Simulation summary

compound & space group & functional & result \\
\hline
LaCuTe$_{2}$ & P2$_{1}$/c, #14 & r2SCAN+rVV10 & unit cell volume (Z = 4) 443.8 Å³ \\
Ba$_{2}$ZnThTe$_{5}$ & Cmc2$_{1}$, #36 & r2SCAN+rVV10 & unit cell volume 1293 Å³; number of formula units Z 4 \\
Ba$_{2}$Al$_{7}$Ge & P$\bar{4}$m2, #115 & optB88-vdW & unit cell volume 237.5 Å³; number of formula units Z 1 \\
Ir$_{4}$NiAu & P4/mmm, #123 & MACE-MPA-0 (machine-learned potential) & conventional cell volume 87.25 Å³; number of formula units Z 1 \\
Li2In2GeSe6 & Cc & r2SCANh & unit cell volume (44 atoms) 1161 Å³ \\
SrZrRu$_{2}$Si$_{2}$ & P4mm, #99 & PBE & unit-cell volume 124.1 Å³; number of formula units Z 1 \\
Dy$_{5}$Al$_{3}$O$_{12}$ & Ia$\bar{3}$d, #230 & r²SCAN & volume of the conventional unit cell 1992 Å³; number of formula units Z 8 \\
AlPt & Pmma, #51 & r²SCAN & conventional cell volume 57.65 Å³; number of atoms in the cell 4; volume per atom 14.41 Å³ \\
B2 MgY & Pm-3m & PBE & conventional cell volume (Z = 1) 54.82 Å³; volume per atom 27.41 Å³ \\
Ba2ZrTiO6 & Pmm2 & MACE-MPA-0 (machine-learned potential) & cell volume 145.0 Å³; number of formula units Z 1 \\
La8Co2Ru & C2/m & r²SCAN & unit cell volume (Z = 2) 691.9 Å³ \\
Pd$_{4}$Cu$_{3}$Ga & I4/mmm, #139 & PBEsol & unit cell volume (Z = 2) 212.2 Å³ \\
VRu$_{2}$Si & P4$_{2}$/mmc, #131 & r²SCAN & conventional cell volume (16 atoms) 206.2 Å³ \\
L12 PtAu$_{3}$ & - & SevenNet-0 (machine-learned potential) & unit-cell volume (Z = 1) 69.61 Å³ \\
hexagonal dysprosium sesquioxide & - & r²SCAN & conventional cell volume 67.40 Å³; number of atoms in the cell 5; volume per atom 13.48 Å³ \\
Ni6GaAs & P4/mmm & PBEsol & cell volume V 87.93 Å³; number of formula units Z 1 \\